Cu3PSe4 [P-43m, cubic] by PBEsol => unit-cell volume 161.0 Å³, number of atoms in the cell 8
Ca4RbAsO3 [P-6m2, hexagonal] by PBE => unit cell volume 225.8 Å³, number of formula units Z 1